formula & symmetry & functional & isochoric heat capacity (50 K) [J/(mol K)] & isochoric heat capacity (100 K) [J/(mol K)] & isochoric heat capacity (200 K) [J/(mol K)] & isochoric heat capacity (298 K) [J/(mol K)] & isochoric heat capacity (600 K) [J/(mol K)] & isochoric heat capacity (1000 K) [J/(mol K)] & expt. \\
\hline
Nb₄MgO₁₀ & P1 & r2SCAN meta-GGA & 27 & 98 & 216 & 279 & 345 & 363 & - \\
SrCa8As6 & R-3 & r²SCAN+rVV10 & 123 & 255 & 336 & 356 & 369 & 372 & - \\
V₂Si₂O₇ & P-1 & r²SCAN+U & 16 & 59 & 133 & 179 & 240 & 261 & - \\
RbSb₂ & C2/m & r²SCAN+rVV10 & 46.8 & 63.9 & 71.7 & 73.2 & 74.4 & 74.7 & - \\
Bi₂OS₂ & C2/m & r²SCAN+rVV10 & 41.5 & 73.5 & 102.0 & 112.5 & 121.5 & 123.5 & - \\
HoFeO3 & Pnma & r²SCAN+U & 15.0 & 40.0 & 79.0 & 98.5 & 117.0 & 122.0 & - \\
MnNiP & P-62m & r2SCAN meta-GGA & 10.8 & 35.4 & 59.1 & 66.9 & 72.6 & 74.1 & - \\
Li₂N₂H₁₂B₂ & P2₁2₁2₁ & r²SCAN+rVV10 & 25 & 74 & 144 & 185 & 275 & 346 & - \\
Ga₂BaSe₄ & Cccm & r²SCAN+rVV10 & 69.3 & 121.8 & 156.8 & 165.9 & 172.2 & 173.6 & - \\
Sr2ZnP2 & Cmc21 & r²SCAN+rVV10 & 37.5 & 78.5 & 109.0 & 117.0 & 122.5 & 124.0 & - \\
dimolybdenum trioxide (Mo₂O₃) & R-3c & r²SCAN+U & 10.5 & 35.0 & 74.0 & 95.5 & 116.0 & 121.5 & - \\
V₄MnSe₈ & F-43m & r2SCAN meta-GGA & 84 & 198 & 281 & 303 & 318 & 322 & - \\
AlSbSe₄ & C2/m & r²SCAN+rVV10 & 48.6 & 99.6 & 132.6 & 141.6 & 147.6 & 148.8 & - \\
Sr2AuN & Cmcm & r2SCAN meta-GGA & 42.4 & 68.0 & 87.6 & 93.6 & 98.0 & 99.2 & - \\
pyrochlore thulium dititanate (Tm2Ti2O7) & - & r2SCAN meta-GGA & 45 & 95 & 172 & 212 & 255 & 267 & - \\
CuNa₂KO₂ & I4mm & r2SCAN meta-GGA & 37.8 & 80.4 & 117.0 & 131.4 & 144.0 & 147.6 & - \\
diaboleite (Pb₂CuO₄H₄Cl₂) & - & r²SCAN+rVV10 & 69 & 126 & 190 & 226 & 269 & 287 & - \\
cubic perovskite caesium manganese fluoride (CsMnF3) & - & r²SCAN+U & 30.0 & 71.0 & 105.0 & 115.0 & 122.0 & 124.0 & - \\
InNaS₂ & R-3m & r2SCAN meta-GGA & 24.8 & 59.6 & 86.0 & 93.2 & 98.0 & 99.2 & - \\
Cu2FeSiS4 & I-42m & r2SCAN meta-GGA & 44.0 & 94.4 & 152.0 & 174.4 & 192.8 & 196.8 & - \\
YZnF5 & C2/c & r2SCAN meta-GGA & 34.3 & 81.9 & 131.6 & 151.2 & 168.0 & 172.2 & - \\
FeTiAs & P-62m & r2SCAN meta-GGA & 12.0 & 37.8 & 61.2 & 68.1 & 73.2 & 74.1 & - \\
CoBaN₃ & C2/m & r2SCAN meta-GGA & 30.0 & 54.0 & 80.0 & 94.5 & 111.5 & 118.5 & - \\
CdAg₂SiTe₂Se₂ & Fmm2 & r²SCAN+rVV10 & 92.8 & 144.8 & 179.2 & 189.6 & 196.8 & 198.4 & - \\
α-zirconium disulfate (Zr(SO4)2) & - & r2SCAN meta-GGA & 28 & 72 & 133 & 172 & 232 & 256 & heat capacity = 172 J/(mol K) (298 K) \\
bismuth metaphosphate (BiP₃O₉) & P2₁/c & r2SCAN meta-GGA & 43 & 92 & 162 & 207 & 276 & 304 & - \\
Sr₃B₂Se₆ & C2/c & r²SCAN+rVV10 & 104 & 176 & 223 & 243 & 264 & 271 & - \\
Tl₆TeO₆ & R-3 & r2SCAN meta-GGA & 138 & 192 & 255 & 285 & 313 & 320 & - \\
In₅P₃S₃ & Pmm2 & r²SCAN+rVV10 & 86 & 151 & 223 & 249 & 267 & 272 & - \\
SrAlIO6 & P-31c & r2SCAN meta-GGA & 22.5 & 58.5 & 118.8 & 158.4 & 203.4 & 216.0 & - \\
orthorhombic perovskite RhTbO₃ & - & r2SCAN meta-GGA & 16.0 & 41.0 & 77.0 & 96.5 & 116.0 & 121.5 & - \\
NiPbIO₆ & P312 & r2SCAN meta-GGA & 35.1 & 72.9 & 134.1 & 170.1 & 207.9 & 217.8 & - \\